hexagonal ScWC2 in No. 194, element: W by r²SCAN, with a core hole → mean W 4f7/2 binding energy with a core hole 31.32 eV, range of the W 4f7/2 binding energies over the sites 0.00 eV